First-principles data

Task: estimate the r2SCAN+rVV10 result for amorphous La49Hf23Zr16Sc12 oxide (remark: a learned potential made the glass).
Answer: electronic dielectric constant 4.28 and static dielectric constant 22.9